First-principles data

compound & space group & functional & result & experiment \\
\hline
BaPt$_{2}$Zn$_{5}$ & #71 & r²SCAN & E$_{hull}$ 51 meV atom⁻¹; cohesive energy 3.09 eV/atom; D(E$_{F}$) 0.45 per eV per atom; band value of the electronic specific heat coefficient 8.56 mJ/(mol K²); ρ$_{calc}$ 8.48 g/cm3; formation energy with SOC -0.481 eV/atom & - \\
Ba$_{2}$MgAl & #63 & r²SCAN & E$_{hull}$ 3 meV atom⁻¹; cohesive energy 2.51 eV/atom; D(E$_{F}$) 0.65 per eV per atom; band value of the electronic specific heat coefficient 6.12 mJ/(mol K²); ρ$_{calc}$ 3.66 g/cm3 & - \\
Ba$_{2}$CaPdO$_{6}$ & #225 & r²SCAN & E$_{hull}$ 91 meV atom⁻¹; cohesive energy 4.74 eV/atom; D(E$_{F}$) 0.74 per eV per atom; band value of the electronic specific heat coefficient 17.5 mJ/(mol K²); ρ$_{calc}$ 5.87 g/cm3 & - \\
CsYCu$_{2}$Sb$_{2}$ & #164 & r²SCAN+rVV10 & E$_{hull}$ 16 meV atom⁻¹; cohesive energy 3.82 eV/atom; D(E$_{F}$) 0.15 per eV per atom; band value of the electronic specific heat coefficient 2.16 mJ/(mol K²); ρ$_{calc}$ 5.98 g/cm3; formation energy with SOC -0.659 eV/atom & - \\
Lu$_{2}$AsPO$_{8}$ & #119 & PBEsol & S(298.15 K) 221.8 J/(mol K); long-wavelength index of refraction (isotropic average) 1.887; optical anisotropy Δn (n$_{e}$ − n$_{o}$) 0.119 & - \\
RbCu$_{2}$OsCl$_{8}$ & #2 & r²SCAN+U+rVV10 & E$_{hull}$ 42 meV atom⁻¹; D(E$_{F}$) 0.15 per eV per atom; band value of the electronic specific heat coefficient 4.2 mJ/(mol K²); ρ$_{calc}$ 3.80 g/cm3; formation energy with SOC -0.941 eV/atom & - \\
aluminum selenide (Al$_{2}$Se$_{3}$) & #9 & r²SCAN & phonon contribution to the entropy (T = 50 K) 20.5 J/(mol K); phonon contribution to the entropy (T = 100 K) 56.0 J/(mol K); phonon contribution to the entropy (T = 200 K) 115.0 J/(mol K); phonon contribution to the entropy (T = 298 K) 157.5 J/(mol K); phonon contribution to the entropy (T = 600 K) 239.5 J/(mol K); phonon contribution to the entropy (T = 1000 K) 302.0 J/(mol K) & standard entropy = 154.8 J/(mol K) (monoclinic, 298.15 K) \\
molybdenum monoboride (MoB) & #141 & r²SCAN & E$_{hull}$ 0.0 meV atom⁻¹; cohesive energy 6.44 eV/atom; D(E$_{F}$) 0.31 per eV per atom; band value of the electronic specific heat coefficient 1.46 mJ/(mol K²); ρ$_{calc}$ 8.61 g/cm3 & density = 8.77 g/cm³ (tetragonal, X-ray density); MoB (phase not stated): Sommerfeld coefficient = 2.32 mJ/(mol K²) \\
Sc$_{6}$MnIr$_{5}$ & #65 & r²SCAN & E$_{hull}$ 15 meV atom⁻¹; cohesive energy 6.21 eV/atom; D(E$_{F}$) 0.30 per eV per atom; band value of the electronic specific heat coefficient 8.5 mJ/(mol K²); ρ$_{calc}$ 10.49 g/cm3; formation energy with SOC -0.938 eV/atom & - \\
SrMg$_{2}$Ni & #63 & r²SCAN & E$_{hull}$ 70 meV atom⁻¹; cohesive energy 2.52 eV/atom; D(E$_{F}$) 0.65 per eV per atom; band value of the electronic specific heat coefficient 6.16 mJ/(mol K²); ρ$_{calc}$ 3.34 g/cm3 & - \\
ThRh$_{5}$As$_{2}$ & #71 & r²SCAN, quasi-harmonic to first order, at constant pressure, with the electrons' part, if any & constant-pressure heat capacity C$_{p}$ at room temperature computed with the r2SCAN functional 195.2 J/(mol K) & - \\
Nb$_{3}$Cu & #65 & PET-OMAD-S (machine-learned potential) & lowest optical-branch frequency at the BZ center (negative for an imaginary mode) 81.41 cm-1; mean coefficient of linear thermal expansion at room temperature 10.03 10⁻⁶/K; Grüneisen parameter at room temperature 1.868; heat capacity at room temperature under constant pressure 97.00 J/(mol K); S(298.15 K) 143.44 J/(mol K) & - \\